According to r²SCAN, the (0 1 0) facet of CoPt [Cmcm] has a specific surface energy of 1.70 J/m2.
At the HSE level, MgMo2O4 [Fd-3m] shows a net spin moment of 0.00 μB per atom.
At the HSE12 level, Cu2In3Si2 [C2/m] (remark: doubtful: it relaxed to a cell whose proportions differ from the given one's by over 8%) shows a mean atomic volume of 18.8 Å3/atom.
At the r2SCAN with HSE06 band edges level, an O-site vacancy in In2O6Te [P321] (at (x, y, z) = (0.13, 0.59, 0.27), Wyckoff 6g) (remark: further charges may be stable) shows an emission bandwidth at room temperature for hole capture by a center of charge +1 of 0.64 eV.
According to r²SCAN, Ga3PtY2 [Fmmm] has a calculated electronic band gap E_g with SOC included of 0.00 eV.
At the r2SCAN shifted to the HSE06 gap level, CsO6PuTe [Imma] shows a static index of refraction (electronic only) of 2.02, an ε_∞ of 4.07, an index of refraction n for 589 nm light of 2.16, a zero-frequency electronic birefringence Δn(0) of 0.175, a Δn at 589 nm of 0.342 and a direct optical absorption onset E_onset at 1 μm⁻¹ of 2.27 eV.
At the r²SCAN level, wulfenite (MoO4Pb) [I41/a] shows a static k value of 28.4. Measurements on it find a static permittivity of 40.6 (along c, 297.5 K).
According to r²SCAN, SrPdVO5 [P-1] (at 300 K) has a phonon thermal conductivity of 4.3 W/(m K), an isotopically pure lattice thermal conductivity of 4.3 W/(m K), a phonon thermal conductivity for a grain size of 100 nm of 3.2 W/(m K), a lattice contribution to the thermal diffusivity of 1.8 mm²/s, a volumetric heat capacity at constant volume of 2.35 MJ/(m³ K) and a specific-heat-weighted anharmonic phonon linewidth in percent of frequency of 2.5.
At the r²SCAN level, LaO6Ta2 [C2/m] shows a bulk modulus B_0 of 141 GPa.
According to r2SCAN + SOC, valence-band holes in MoN2 [P-6m2] (remark: The undoped crystal's own electrons and holes change the coefficient by 10 μV/K or more up to 10¹⁸ per cm³ at 900 K, and the second set's often at heavier doping and lower temperature too. Those values hang on the gap, and on giving electrons and holes the same relaxation time. r2SCAN usually makes a gap too narrow. HSE06 gives these bands a gap of 1.17 eV) has a Seebeck coefficient (1e+18 cm⁻³ doping, 900 K) of 542 μV K⁻¹, a Seebeck coefficient (1e+19 cm⁻³ doping, 900 K) of 392 μV K⁻¹, a Seebeck coefficient (1e+20 cm⁻³ doping, 900 K) of 216 μV K⁻¹ and a Seebeck coefficient (1e+21 cm⁻³ doping, 900 K) of 101 μV K⁻¹.
According to rVV10, CTe2 [P42/mnm] (at 0.5 GPa) (remark: doubtful: it relaxed to a cell whose proportions differ from the given one's by over 8%) has a mean atomic volume of 33.4 Å3/atom.
At the PBE0 level, an Y-site vacancy next to Ge substituting for Y in cubic O3Y2 [Ia-3] (remark: Ge_Y–v_Y(-4) may not be converged) shows a binding energy of the complex for Ge(Y)^{-} + V(Y)^{3-} -> (Ge(Y)-V(Y))^{4-} (isolated defects minus complex) of -0.48 eV.